DFT results

r²SCAN run on GaIn₂Ag (space group Amm2) finished: 4s orbital population per Ga atom (occupied states) = 1.2, occupied Ga 4s band center relative to the Fermi level = -6.22 eV, 4p orbital population per Ga atom (occupied states) = 2.2, occupied Ga 4p band center relative to the Fermi level = -3.55 eV
r2SCAN+rVV10 run on PbCs₂I₄ (space group C2/m) finished: 5p orbital population per Cs atom (occupied states) = 6.0, barycentre of the filled part of the Cs 5p band referenced to the valence band edge Ev = -7.55 eV, 6s orbital population per Pb atom (occupied states) = 2.0, barycentre of the filled part of the Pb 6s band referenced to the valence band edge Ev = -6.72 eV, 6p orbital population per Pb atom (occupied states) = 1.6, 5p orbital population per I atom (occupied states) = 5.5
r²SCAN run on CoNb₆As₂ (space group P6̄2m) finished: 4d orbital population per Nb atom (occupied states) = 4.3, occupied Nb 4d band center relative to the Fermi level = -2.60 eV, 3d orbital population per Co atom (occupied states) = 7.8, occupied Co 3d band center relative to the Fermi level = -2.65 eV, 4s orbital population per As atom (occupied states) = 1.4, occupied As 4s band center relative to the Fermi level = -12.62 eV
r2SCAN+rVV10 run on C13H12BF2N3 (space group P-1) finished: 2p orbital population per C atom (occupied states) = 2.7, barycentre of the filled part of the C 2p band referenced to the valence band edge Ev = -5.30 eV, 1s orbital population per H atom (occupied states) = 0.7, barycentre of the filled part of the H 1s band referenced to the valence band edge Ev = -6.08 eV, 2p orbital population per B atom (occupied states) = 1.0, barycentre of the filled part of the B 2p band referenced to the valence band edge Ev = -7.38 eV